Simulation summary

Calculations on Sc3Sb2Te (Immm) with r²SCAN+rVV10 yield an energy of formation of -1.2 eV/atom.

Calculations on C₆H₇Br₂NO (P2₁/c) with r²SCAN+rVV10 yield an energy of formation of -0.1 eV/atom.

Calculations on MgRh₂PtB (P4/mmm) with DFT (r2SCAN) yield a mean Bader charge (Mg) of 1.64 e, a mean Bader charge (Rh) of -0.45 e, a mean Bader charge (Pt) of -0.86 e and a mean Bader charge (B) of 0.12 e.

Calculations on S_O in Zr₃O (R3̄c) (1 in 8) with DFT-PBEsol yield a substitution energy of 3.0 eV.

Calculations on Sb on Ge's site in BaCu2GeSe4 (P3121) (in the growth that favours it most) with r²SCAN+rVV10 with HSE06 band edges yield a formation energy with Fermi level in mid gap of 0.99 eV.

With DFT (r2SCAN), we obtain for WCrFe (Imma) (remark: metallic, and in good metals electrons carry most of the heat) a bulk over shear modulus of 2.05, a longitudinal sound speed of 5.48 km/s, a transverse sound speed of 2.98 km/s, a mean sound speed of 3.32 km/s, a Debye temperature of 424 K and a minimum lattice thermal conductivity of 1.2 W/(m K).

Calculations on KNaLi₂Be₄Sb₂P₂ (Cm) with DFT-PBEsol yield an energy of formation of -0.3 eV/atom.

Calculations on Mg_Sb in rhombohedral antimony tritelluride (R3̄m) (in the growth that favours it most) with r²SCAN+rVV10 with HSE06 band edges yield a formation energy with Fermi level at valence band top (charge 0) of 0.02 eV and a formation energy with Fermi level at valence band top (charge -1) of 0.02 eV.

With DFT-PBEsol, we obtain for Cd₃STe₂ (P3m1) a shear modulus (Hill average) of 13.75 GPa, a Young's modulus (Hill average) of 37.48 GPa, an elastic constant C11 of 64.35 GPa, an elastic constant C12 of 37.89 GPa, an elastic constant C13 of 32.51 GPa and an elastic constant C33 of 76.09 GPa.

Calculations on SrMgPt₂Sn (I4̄m2) with DFT (r2SCAN) yield a resistivity times mean free path, ρλ (along c) of 18.98 10⁻¹⁶ Ω m².

Calculations on Al₅PAs₂Sb₂ (Imm2) with hybrid DFT (HSE06) yield an energy of formation of -0.5 eV/atom.

With DFT (r2SCAN), we obtain for an Y₃Ti electrode on HfO₂ (remark: a learned potential made the glass) a work function of the parted electrode of 3.02 eV.

With DFT-PBEsol, we obtain for Pb5SnZnSe7 (R3m) (at 3 GPa) a calculated band gap of 0.0 eV.

Calculations on La₈Sb₃PTe₄ (R3̄m) with r²SCAN+rVV10 yield a states at the Fermi level of 0.44 per eV per atom.

With DFT (r2SCAN), we obtain for Mg₂ZnSnF₈ (Cmmm) a strongest infrared line of 162 cm-1, a strongest infrared line's intensity of 827 km/mol, a total infrared intensity of 3869 km/mol and a highest polar longitudinal frequency of 574 cm-1.

With DFT (r2SCAN), we obtain for Bi₁₀O₁₂(SeO₄)₃ (C2) a switching barrier upper bound of 89.0 meV/atom, a polar well depth upper bound of 89.0 meV/atom, an ideal switching field upper bound of 149 MV/cm and a non-polar reference's energy above the crystal of 89.0 meV/atom.